Simulation summary

CuGePSe (space group R3m) by DFT-LDA → D(E) averaged from about 0.4 eV below to about 0.4 eV above EF 0.219 states/eV per atom
KErS2(0001)/MgTe2(110) interface by r2SCAN+rVV10 with HSE06 band edges (remark: 4f levels left out) → VBO (film relative to the substrate) 1.21 eV, CBO (film relative to the substrate) 2.66 eV
tetragonal SrPd2AlSn (space group P4/nmm, No. 129) by DFT (r2SCAN) → intraband plasma frequency 4.87 eV, RMS Fermi velocity 5.75 ×10⁵ m/s, ρλ 12.7 ×10⁻¹⁶ Ω m², minimum unscreened plasma frequency 4.14 eV, largest principal plasma frequency 5.20 eV, ρλ along the most favorable axis 10.8 ×10⁻¹⁶ Ω m²
tetragonal YPd6Cu (space group P4/mmm, No. 123) by DFT (r2SCAN) → electron occupation of the 4d subshell per yttrium atom 1.9, band center ε_4d − EF of occupied Y states -2.87 eV, electron occupation of the 4d subshell per palladium atom 9.3, band center ε_4d − EF of occupied Pd states -2.55 eV, electron occupation of the 3d subshell per copper atom 9.8, band center ε_3d − EF of occupied Cu states -1.97 eV
triclinic C26H26Br2N4O2 (space group P-1, No. 2) by r2SCAN+rVV10 shifted to the HSE06 gap → calculated absorption onset energy minus bandgap 0.00 eV, direct absorption edge (α = 10 μm⁻¹) 1.89 eV, optical absorption coefficient for vertical transitions at a wavelength of 589 nm 6.4 per μm, ideal solar cell efficiency for a 0.5 μm thick absorber with direct absorption only 24.6 %
rhombohedral Ba3Rh2O9 (space group R-3c, No. 167) by r2SCAN and HSE06 → static relative permittivity 17
hexagonal KSc(C2O4)2·2H2O (space group P6222, No. 180) by r2SCAN+rVV10 → bulk modulus divided by modulus of rigidity 3.80, compressional wave velocity 5.72 km/s, vt 2.53 km/s, mean acoustic wave velocity 2.85 km/s, θD 363 K, theoretical minimum κL 1.1 W/m·K
rhombohedral Li2ReBr6 (space group R-3, No. 148) by optB86b-vdW (remark: not the ground state) → largest local magnetic moment (spin contribution) 2.331 μB
NiS(10-11)/LaSe(100) by r2SCAN+rVV10 → work per unit area to separate the interface into two free surfaces 2.03 J/m2, closest atomic contact across the interface 2.56 Å, ΔΦ (film relative to the substrate) 3.25 eV
monoclinic KHIF (space group Cm, No. 8) by hybrid DFT (HSE06) → calculated electronic band gap 5.3 eV
rhombohedral GaCr(BO3)2 (space group R-3, No. 148) by r2SCAN+U and HSE06 → frequency of the strongest IR mode 1239 cm^-1, intensity of the strongest infrared line 5429 km/mol, IR intensity summed over all modes 9090 km/mol, max. polar LO freq. 1412 cm^-1
orthorhombic Rb2AgCdBr5 (space group Cmc21, No. 36) by r2SCAN+rVV10 shifted to the HSE06 gap → direct absorption edge (α = 1 μm⁻¹) 3.53 eV, calculated absorption onset energy minus bandgap 0.40 eV, direct absorption edge (α = 10 μm⁻¹) 4.77 eV, optical absorption coefficient for vertical transitions at a wavelength of 589 nm 0.00 per μm, ideal solar cell efficiency for a 0.5 μm thick absorber with direct absorption only 1.5 %